When BaSrAl<sub>8</sub> (Cmmm) is calculated with DFT (PBEsol) (remark: doubtful: differences from other cells or methods may come from unequal k-meshes, smearings or other settings), the direction-averaged CLTE at 300 K is 14.34 ppm/°C, the Grüneisen coefficient at a temperature of 300 K is 1.401, the heat capacity at constant pressure (300 K) is 232.2 J/(mol K) and the entropy at 298.15 K is 299.6 J/(mol K).